First-principles data

Au2O7Se2 (No. 32), at a temperature of 300 K by r2SCAN+rVV10 -> phonon thermal conductivity along the a axis 4.5 W/mK, phonon thermal conductivity along b 3.8 W/mK, c-axis phonon thermal conductivity k_ph 1.3 W/mK
ordered Cs0.5Li0.5NH2SO3 (No. 2) by DFT (r2SCAN) -> average on-site force constant of Cs 29 N/m, average on-site force constant of Li 71 N/m, average on-site force constant of N 708 N/m, average on-site force constant of H 261 N/m, average on-site force constant of S 1244 N/m, average on-site force constant of O 377 N/m
HoInPt2 (No. 194) by DFT (r2SCAN) (remark: without LO-TO splitting) -> highest optical phonon frequency at Γ 179 1/cm
SiW2 (No. 162), (0001) biaxial strain, ε = +2% by DFT (LDA) -> atomic volume 17.4 Å³/atom
IrNiSe6 (No. 2) by DFT (r2SCAN) -> mean Bader charge on nickel atoms 0.40 e, mean Bader charge on iridium atoms 0.26 e, mean Bader charge on selenium atoms -0.11 e
PbS2 (No. 205) by HSE06 + spin-orbit coupling -> S (undoped, τ ∝ 1/DOS, 600 K) 664 μV K⁻¹, S (undoped, τ ∝ 1/DOS, 900 K) 524 μV K⁻¹
AgRhS2 (No. 194) by DFT (r2SCAN) -> electron effective mass 0.32 m0
HfIr2Mn (No. 225) by DFT (r2SCAN) -> site-resolved magnetic moment (Mn) 4.09 Bohr magnetons, site-resolved magnetic moment (Ir) 0.43 Bohr magnetons